DFT results

LaNiRuGe2 in I-4m2, No. 119; r2SCAN (remark: without LO-TO splitting); highest phonon wavenumber at q = 0 (without LO–TO splitting) 276 cm-1
A15 Ti3Pt, under biaxial strain of -1% in the (111) plane; PET-OMAD-S (machine-learned potential) (remark: without LO-TO splitting); highest phonon wavenumber at q = 0 (without LO–TO splitting) 314 cm-1
Zr2Sc4FeAs2 in Amm2; SevenNet-0 (machine-learned potential) (remark: doubtful: it relaxed to a cell whose proportions differ from the given one's by over 8%; without LO-TO splitting); highest phonon wavenumber at q = 0 (without LO–TO splitting) 217 cm-1
Ta3PtN in Pm-3m; r2SCAN (remark: without LO-TO splitting); highest phonon wavenumber at q = 0 (without LO–TO splitting) 651 cm-1
Ge6SSe3Te2 in Pmm2, No. 25; SevenNet-0 (machine-learned potential) (remark: without LO-TO splitting); highest phonon wavenumber at q = 0 (without LO–TO splitting) 231 cm-1
Ta2Se3 in P2_1/m, No. 11, under biaxial strain of +2.4% in the (100) plane; MACE-MPA-0 (machine-learned potential) (remark: without LO-TO splitting); highest phonon wavenumber at q = 0 (without LO–TO splitting) 239 cm-1
NH4Cu(HSeO3)2Cl in Pnma, No. 62; r2SCAN (remark: has imaginary modes; without LO-TO splitting); highest phonon wavenumber at q = 0 (without LO–TO splitting) 3412 cm-1
2H-silver, under biaxial strain of +2% in the (11-20) plane, other dimensions fixed; GFN1-xTB (tight binding) (remark: without LO-TO splitting); highest phonon wavenumber at q = 0 (without LO–TO splitting) 137 cm-1